Li2AgPS4 (No. 31) | r2SCAN | mean Bader basin volume V_Bader of Li: 3.6 Å³ | mean Bader basin volume V_Bader of Ag: 22.6 Å³ | mean Bader basin volume V_Bader of P: 10.4 Å³ | mean Bader basin volume V_Bader of S: 30.1 Å³
Ba3Si6O12N2 (No. 147) | r2SCAN | mean Bader basin volume V_Bader of Ba: 24.7 Å³ | mean Bader basin volume V_Bader of Si: 2.9 Å³ | mean Bader basin volume V_Bader of O: 16.4 Å³ | mean Bader basin volume V_Bader of N: 15.1 Å³
Ti2FeNi9 (No. 123) | r2SCAN | mean Bader basin volume V_Bader of Ti: 8.8 Å³ | mean Bader basin volume V_Bader of Fe: 10.1 Å³ | mean Bader basin volume V_Bader of Ni: 11.9 Å³
Rb3Au2TlSb2 (Pm) | r2SCAN+rVV10 | mean Bader basin volume V_Bader of Rb: 29.2 Å³ | mean Bader basin volume V_Bader of Au: 33.3 Å³ | mean Bader basin volume V_Bader of Tl: 36.8 Å³ | mean Bader basin volume V_Bader of Sb: 42.5 Å³
Ca2Pd5Sn3 (No. 36) | r2SCAN | mean Bader basin volume V_Bader of Ca: 13.4 Å³ | mean Bader basin volume V_Bader of Pd: 22.1 Å³ | mean Bader basin volume V_Bader of Sn: 21.1 Å³
Ba2AlH7 (No. 15) | r2SCAN | mean Bader basin volume V_Bader of Ba: 26.8 Å³ | mean Bader basin volume V_Bader of Al: 4.5 Å³ | mean Bader basin volume V_Bader of H: 11.8 Å³
Cs2CaGeBr6 (No. 225) | r2SCAN+rVV10 | mean Bader basin volume V_Bader of Cs: 40.6 Å³ | mean Bader basin volume V_Bader of Ca: 13.3 Å³ | mean Bader basin volume V_Bader of Ge: 16.7 Å³ | mean Bader basin volume V_Bader of Br: 39.8 Å³
zinc aluminum selenide (No. 111) | r2SCAN | mean Bader basin volume V_Bader of Zn: 14.6 Å³ | mean Bader basin volume V_Bader of Al: 6.4 Å³ | mean Bader basin volume V_Bader of Se: 35.1 Å³
La2RhAgBi4 (No. 115) | r2SCAN+rVV10 | mean Bader basin volume V_Bader of La: 23.3 Å³ | mean Bader basin volume V_Bader of Rh: 21.8 Å³ | mean Bader basin volume V_Bader of Ag: 19.5 Å³ | mean Bader basin volume V_Bader of Bi: 32.6 Å³
FrRbTe2 (No. 62) | r2SCAN+rVV10 | mean Bader basin volume V_Bader of Fr: 47.4 Å³ | mean Bader basin volume V_Bader of Rb: 32.0 Å³ | mean Bader basin volume V_Bader of Te: 55.3 Å³
SrCrRhP2 (No. 119) | r2SCAN | mean Bader basin volume V_Bader of Sr: 18.6 Å³ | mean Bader basin volume V_Bader of Cr: 11.2 Å³ | mean Bader basin volume V_Bader of Rh: 18.3 Å³ | mean Bader basin volume V_Bader of P: 22.2 Å³
Ta3Cr8In (P3m1) | r2SCAN | mean Bader basin volume V_Bader of Ta: 15.5 Å³ | mean Bader basin volume V_Bader of Cr: 12.7 Å³ | mean Bader basin volume V_Bader of In: 16.8 Å³
CsTlBeF4 (No. 11) | r2SCAN | mean Bader basin volume V_Bader of Cs: 34.9 Å³ | mean Bader basin volume V_Bader of Tl: 27.0 Å³ | mean Bader basin volume V_Bader of Be: 1.3 Å³ | mean Bader basin volume V_Bader of F: 16.1 Å³
BaGeS3 (No. 14) | r2SCAN+rVV10 | mean Bader basin volume V_Bader of Ba: 27.6 Å³ | mean Bader basin volume V_Bader of Ge: 12.5 Å³ | mean Bader basin volume V_Bader of S: 30.8 Å³
Cs2AgScCl6 (No. 225) | r2SCAN+rVV10 | mean Bader basin volume V_Bader of Cs: 36.3 Å³ | mean Bader basin volume V_Bader of Ag: 18.5 Å³ | mean Bader basin volume V_Bader of Sc: 9.6 Å³ | mean Bader basin volume V_Bader of Cl: 29.8 Å³
YRuIn4 (No. 51) | r2SCAN | mean Bader basin volume V_Bader of Y: 18.2 Å³ | mean Bader basin volume V_Bader of Ru: 21.4 Å³ | mean Bader basin volume V_Bader of In: 23.9 Å³
Mg12Ga6Sn (No. 148) | r2SCAN | mean Bader basin volume V_Bader of Mg: 8.6 Å³ | mean Bader basin volume V_Bader of Ga: 37.3 Å³ | mean Bader basin volume V_Bader of Sn: 54.5 Å³
CsBaPS4 (No. 62) | r2SCAN+rVV10 | mean Bader basin volume V_Bader of Cs: 36.7 Å³ | mean Bader basin volume V_Bader of Ba: 26.5 Å³ | mean Bader basin volume V_Bader of P: 9.8 Å³ | mean Bader basin volume V_Bader of S: 31.4 Å³
La8CoCu2 (C2/m) | r2SCAN | mean Bader basin volume V_Bader of La: 32.9 Å³ | mean Bader basin volume V_Bader of Co: 24.7 Å³ | mean Bader basin volume V_Bader of Cu: 27.8 Å³
Sr2RhPdAl6 (No. 166) | r2SCAN | mean Bader basin volume V_Bader of Sr: 20.9 Å³ | mean Bader basin volume V_Bader of Rh: 42.4 Å³ | mean Bader basin volume V_Bader of Pd: 40.5 Å³ | mean Bader basin volume V_Bader of Al: 15.1 Å³
YMgZn2 (No. 194) | r2SCAN | mean Bader basin volume V_Bader of Y: 17.4 Å³ | mean Bader basin volume V_Bader of Mg: 8.1 Å³ | mean Bader basin volume V_Bader of Zn: 27.4 Å³
Cd(NH3)2B6O10N2H6 (Fdd2) | r2SCAN+rVV10 | mean Bader basin volume V_Bader of Cd: 14.8 Å³ | mean Bader basin volume V_Bader of B: 1.3 Å³ | mean Bader basin volume V_Bader of O: 13.4 Å³ | mean Bader basin volume V_Bader of N: 14.2 Å³ | mean Bader basin volume V_Bader of H: 3.0 Å³
Li8GeO6 (No. 185) | r2SCAN | mean Bader basin volume V_Bader of Li: 3.0 Å³ | mean Bader basin volume V_Bader of Ge: 8.0 Å³ | mean Bader basin volume V_Bader of O: 17.8 Å³
Y2ScHfN4 (No. 10) | r2SCAN | mean Bader basin volume V_Bader of Y: 12.7 Å³ | mean Bader basin volume V_Bader of Sc: 9.1 Å³ | mean Bader basin volume V_Bader of Hf: 11.2 Å³ | mean Bader basin volume V_Bader of N: 14.4 Å³
Ba6TeSe3S2 (No. 12) | r2SCAN+rVV10 | mean Bader basin volume V_Bader of Ba: 28.6 Å³ | mean Bader basin volume V_Bader of Te: 50.9 Å³ | mean Bader basin volume V_Bader of Se: 43.7 Å³ | mean Bader basin volume V_Bader of S: 39.9 Å³
LaNiAs (P63/mmc) | r2SCAN | mean Bader basin volume V_Bader of La: 21.4 Å³ | mean Bader basin volume V_Bader of Ni: 16.4 Å³ | mean Bader basin volume V_Bader of As: 23.8 Å³
C6H10ClNO (No. 15) | r2SCAN+rVV10 | mean Bader basin volume V_Bader of C: 7.5 Å³ | mean Bader basin volume V_Bader of H: 6.2 Å³ | mean Bader basin volume V_Bader of O: 17.8 Å³ | mean Bader basin volume V_Bader of N: 13.1 Å³ | mean Bader basin volume V_Bader of Cl: 29.1 Å³
C10H10Br4Cl2CuN2 (C2/c) | r2SCAN+rVV10 | mean Bader basin volume V_Bader of N: 13.9 Å³ | mean Bader basin volume V_Bader of H: 5.2 Å³ | mean Bader basin volume V_Bader of Cu: 13.9 Å³ | mean Bader basin volume V_Bader of C: 10.5 Å³ | mean Bader basin volume V_Bader of Br: 39.9 Å³ | mean Bader basin volume V_Bader of Cl: 29.0 Å³
Ba6Sb2PI3 (C2/m) | r2SCAN+rVV10 | mean Bader basin volume V_Bader of Ba: 31.1 Å³ | mean Bader basin volume V_Bader of Sb: 58.7 Å³ | mean Bader basin volume V_Bader of P: 46.1 Å³ | mean Bader basin volume V_Bader of I: 57.2 Å³
Fr2Au2P2Se6 (No. 12) | r2SCAN+rVV10 | mean Bader basin volume V_Bader of Fr: 40.4 Å³ | mean Bader basin volume V_Bader of Au: 31.9 Å³ | mean Bader basin volume V_Bader of P: 14.8 Å³ | mean Bader basin volume V_Bader of Se: 32.5 Å³
RaSi7P10 (P1) | r2SCAN | mean Bader basin volume V_Bader of Ra: 30.3 Å³ | mean Bader basin volume V_Bader of Si: 9.0 Å³ | mean Bader basin volume V_Bader of P: 28.4 Å³
Sc4Ag3In (No. 166) | r2SCAN | mean Bader basin volume V_Bader of Sc: 12.4 Å³ | mean Bader basin volume V_Bader of Ag: 28.2 Å³ | mean Bader basin volume V_Bader of In: 30.5 Å³